DFT results

With r2SCAN with HSE06 band edges, we obtain for Co on Mg's site in MgIn2S4 in Fd-3m a FWHM at room temperature of the luminescence from electron capture by a centre of charge +1 of 0.34 eV.
With r2SCAN with HSE06 band edges, we obtain for an Al-for-Sn substitution (AlSn) in monoclinic Sn9TiO20 in C2/m (direct coordinates 0 0 0.5, Wyckoff symbol 2c) (remark: further charges may be stable) a FWHM at room temperature of the luminescence from electron capture by a centre of charge 0 of 0.71 eV.
Calculations on a Cl vacancy defect (VCl) in cubic antiperovskite Na3OCl with r2SCAN with HSE06 band edges yield an emission linewidth at room temperature for hole capture by the 0 charge state of 0.59 eV.
Calculations on a Ni-for-Sc substitution (NiSc) in orthorhombic GaScSr2O5 in Ima2 with r2SCAN with HSE06 band edges yield a FWHM at room temperature of the luminescence from electron capture by a centre of charge 0 of 0.70 eV.
With r2SCAN+rVV10 with HSE06 band edges, we obtain for a N-for-O substitution (NO) in orthorhombic MoZnTeO6 in P21212 (direct coordinates 0.24 0.18 0.21, Wyckoff symbol 4c) (remark: further charges may be stable) a FWHM at room temperature of the luminescence from electron capture by a centre of charge 0 of 0.58 eV.
With r2SCAN with HSE06 band edges, we obtain for an O vacancy defect (VO) in tetragonal NbDyO4 in I41/a (remark: further charges may be stable) an emission linewidth at room temperature for hole capture by the +1 charge state of 0.67 eV.
Calculations on a F-for-S substitution (FS) in hexagonal WS2 in P-6m2 (Wyckoff position 2h (1/3, 2/3, 0.08)) with r2SCAN+rVV10 with HSE06 band edges yield a FWHM at room temperature of the luminescence from electron capture by a centre of charge +1 of 0.34 eV.
Calculations on interstitial La (La_{i}) in rhombohedral WLa6O12 in R-3 with r2SCAN with HSE06 band edges (remark: further charges may be stable) yield an emission linewidth at room temperature for hole capture by the +2 charge state of 0.67 eV.
Calculations on an As vacancy defect (VAs) in monoclinic AsS2 in P21 (position 2a, x/a = 0.27, y/b = 0.28, z/c = 0.94) with r2SCAN+rVV10 with HSE06 band edges (remark: From another starting structure this defect rearranged the whole cell, so a lower form exists, its energies are upper limits, and its levels may be wrong) yield a FWHM at room temperature of the luminescence from electron capture by a centre of charge 0 of 0.42 eV.
Calculations on a N-for-P substitution (NP) in orthorhombic Sr3P4 in Fdd2 (Wyckoff 16b, (x, y, z) = (0.09, 0.17, 0.99)) with r2SCAN+rVV10 with HSE06 band edges yield a FWHM at room temperature of the luminescence from electron capture by a centre of charge +1 of 0.36 eV.
Calculations on a Ge vacancy defect (VGe) in orthorhombic Sn3GeO8 in Immm with r2SCAN with HSE06 band edges (remark: further charges may be stable) yield a FWHM at room temperature of the luminescence from electron capture by a centre of charge +1 of 0.53 eV.
Calculations on Mo on Si's site in HfSiO4 in I41/amd with HSE06 yield an emission linewidth at room temperature for hole capture by the 0 charge state of 0.74 eV.
With r2SCAN+rVV10 with HSE06 band edges, we obtain for a Ni-for-Cd substitution (NiCd) in hexagonal CdSe in P63mc (position 2a, x/a = 0, y/b = 0, z/c = 0) a FWHM at room temperature of the luminescence from electron capture by a centre of charge +1 of 0.27 eV.
With r2SCAN with HSE06 band edges, we obtain for Zr on Tm's site in Tm6UO12 in R-3 (remark: further charges may be stable; Its formation energy is below zero at every Fermi level, so either the crystal takes up this defect in bulk, or a competing phase that would limit it isn't listed) an emission linewidth at room temperature for hole capture by the 0 charge state of 0.56 eV.
With r2SCAN+rVV10 with HSE06 band edges, we obtain for interstitial Se (Se_{i}) in orthorhombic HgBaSe2 in Pmc21 (remark: further charges may be stable) a FWHM at room temperature of the luminescence from electron capture by a centre of charge +1 of 0.31 eV.
With r2SCAN with HSE06 band edges, we obtain for a Pr-for-Y substitution (PrY) in monoclinic YBaKSi2O7 in P21/c a FWHM at room temperature of the luminescence from electron capture by a centre of charge +1 of 0.77 eV.
Calculations on Bi on Sc's site in BiScO3 in R3c with r2SCAN with HSE06 band edges (remark: further charges may be stable) yield a FWHM at room temperature of the luminescence from electron capture by a centre of charge +2 of 0.75 eV.
With r2SCAN+rVV10 with HSE06 band edges, we obtain for Sb on the Ge site (SbGe) in tetragonal Ba2GeSb4S10 in P42/mbc an emission linewidth at room temperature for hole capture by the -1 charge state of 0.39 eV.
With r2SCAN with HSE06 band edges, we obtain for an O vacancy defect (VO) in tetragonal ZrSrO3 in I4/mcm (position 4a, x/a = 0, y/b = 0, z/c = 0.25) (remark: further charges may be stable; The perfect crystal gains by a distortion that a defect or a carrier set off in another calculation, so it is probably unstable at 0 K, and these numbers are for the undistorted form) an emission linewidth at room temperature for hole capture by the +1 charge state of 0.69 eV.
With r2SCAN with HSE06 band edges, we obtain for a Te vacancy defect (VTe) in tetragonal Be5Te3Se2 in I-4m2 (Wyckoff 4f, x = 0, y = 0.5, z = 0.64) a FWHM at room temperature of the luminescence from electron capture by a centre of charge +1 of 0.43 eV.
With r2SCAN with HSE06 band edges, we obtain for a F-for-O substitution (FO) in orthorhombic Bi2SiO5 in Cmc21 (Wyckoff 8b, (x, y, z) = (0.25, 0.49, 0.22)) an emission linewidth at room temperature for hole capture by the 0 charge state of 0.68 eV.
With r2SCAN with HSE06 band edges, we obtain for an Y vacancy defect (VY) in monoclinic Y2C3N6 in C2/m (remark: further charges may be stable) a FWHM at room temperature of the luminescence from electron capture by a centre of charge -2 of 0.50 eV.
With r2SCAN with HSE06 band edges, we obtain for Li on Sr's site in SrCaO2 in I41/amd (remark: further charges may be stable) a FWHM at room temperature of the luminescence from electron capture by a centre of charge 0 of 0.59 eV.
Calculations on a S-for-Cl substitution (SCl) in cubic PtRb2Cl6 in Fm-3m with r2SCAN+rVV10 with HSE06 band edges yield an emission linewidth at room temperature for hole capture by the -1 charge state of 0.36 eV.